First-principles data

CuAlS2 (P-4m2), interstitial Al by r2SCAN with HSE06 band edges => transition level above valence band (0/-1) 2.56 eV, transition level below conduction band (0/-1) 0.20 eV
GaAlTeO6 (101) (P4_2nm) by DFT-r2SCAN => surface energy 1.4 J/m2